Simulation summary

We ran r2SCAN on ZnGa2SnN4 in Pmn21 (temperature: 300) and found that its κph ∥ c (300 K, BTE, r2SCAN) is 70.23 W/mK.